Simulation summary

C<sub>12</sub>H<sub>2</sub>Cl<sub>2</sub>N<sub>8</sub>O<sub>14</sub> (P2<sub>1</sub>/c, no. 14) was studied in r2SCAN+rVV10, where its N 2p orbital occupancy per atom equals 2.2, its occupied N 2p band centre relative to the VBM equals -7.09 eV, its Cl 3p orbital occupancy per atom equals 4.9 and its occupied Cl 3p band centre relative to the VBM equals -3.05 eV.